{"formula": "Sc6Ge", "sg": "P63/m", "xc": "r2SCAN", "volume of the unit cell (14 atoms) [Å³]": 314.3, "volume per atom [Å³]": 22.45}
{"formula": "Be1 K4 Sb2", "sg": "R-3m, no. 166", "xc": "PBEsol", "unit cell volume (hexagonal axes) [Å³]": 829.3, "number of formula units Z": 3}
{"formula": "ilmenite-type LiNbO3", "sg": "R-3", "xc": "PBEsol", "unit-cell volume (hexagonal axes) [Å³]": 330.6, "number of atoms in the cell": 30}
{"formula": "Au2 Fe1 Pd1", "sg": "P4/mmm, no. 123", "xc": "r2SCAN", "unit cell volume [Å³]": 62.48, "number of atoms in the cell": 4}
{"formula": "Mn1 N5 Zr3", "sg": "Cm, no. 8", "xc": "r2SCAN", "volume of the conventional unit cell (18 atoms) [Å³]": 222.7}
{"formula": "orthorhombic CuSe2", "xc": "r2SCAN", "unit-cell volume [Å³]": 117.1, "number of formula units Z": 2}
{"formula": "Al6P2As3Sb", "sg": "P-4m2", "xc": "LDA", "cell volume V (12 atoms) [Å³]": 269.2}
{"formula": "Ba8 Cu3 Pd3 Zn2", "sg": "P1, no. 1", "xc": "SevenNet-l3i5 (machine-learned potential)", "conventional cell volume [Å³]": 527.8, "number of atoms in the cell": 16}
{"formula": "TaN", "sg": "P63/mmc", "xc": "LAK", "cell volume V (Z = 2) [Å³]": 43.64, "volume per atom [Å³]": 10.91}
{"formula": "Hg1 I1 P1 Zn1", "sg": "Pmm2, no. 25", "xc": "PET-OMAD-S (machine-learned potential)", "unit cell volume [Å³]": 111.9, "number of formula units Z": 1}
{"formula": "Pb1 Sb2 Si1", "sg": "R3m, no. 160", "xc": "PET-OMAD-S (machine-learned potential)", "volume of the conventional unit cell (hexagonal axes) [Å³]": 371.1, "number of atoms in the cell": 12, "volume per atom [Å³]": 30.93}
{"formula": "Ag1 Al4 Ni2 Rh1", "sg": "P4/mmm, no. 123", "xc": "LDA", "volume of the conventional unit cell (Z = 1) [Å³]": 102.7}
{"formula": "UPt2B", "sg": "P6222", "xc": "r2SCAN", "unit cell volume [Å³]": 204.0, "number of atoms in the cell": 12, "volume per atom [Å³]": 17.00}
{"formula": "Ga1 Ir1 Mn1 Ru1", "sg": "F-43m, no. 216", "xc": "r2SCAN", "unit cell volume (16 atoms) [Å³]": 216.5}
{"formula": "Hg6 In3 Nb2 Ta1", "sg": "Cmmm, no. 65", "xc": "r²SCAN+D3(BJ)+SOC", "unit cell volume (Z = 2) [Å³]": 519.9}
{"formula": "Ga1 Mo2 Ni1", "sg": "F-43m, no. 216", "xc": "PET-OMat-S (machine-learned potential)", "unit cell volume (16 atoms) [Å³]": 230.7, "volume per atom [Å³]": 14.42}